Crystal & Case & Theory & Calculated smallest direct gap [eV] & lab value \\
\hline
2H-tin(IV) sulfide & P = 3 GPa & HSE06@PBE & 2.395 & SnS2 (CdI2 type, P-3m1) at ambient pressure: smallest direct gap = 2.88 eV (single crystal, forbidden direct transitions, optical absorption) \\